First-principles data

r2SCAN+rVV10 gives amorphous Al0.5Si0.5OxNy (N/(N+O) = 0.19) (remark: a learned potential made the glass; this method failed its lab check; its conductivities tend to be low) a Allen-Feldman thermal conductivity (600 K) of 1.43 W/(m K).
DFT (r2SCAN) predicts that Li2 Mn1 Sb1 Se4 (space group P2/m, no. 10) has a magnetisation of 0.29 T and a spin polarisation at Fermi level of 52 %.
r2SCAN+rVV10 with HSE06 band edges predicts that Sb on As's site in Ga4Sb3As (space group P-43m) (in the growth that favours it most) (remark: Its formation energy is below zero at every Fermi level, so either the crystal takes up this defect in bulk, or a competing phase that would limit it isn't listed) has a formation energy with Fermi level in mid gap of -0.15 eV.
DFT (PBEsol) predicts that ordered Mg0.5Cd0.5S (space group R3m, no. 160) (uniaxially strained by -0.5% along [0001]) (remark: without LO-TO splitting) has a highest zone-center phonon frequency of 337 cm⁻¹.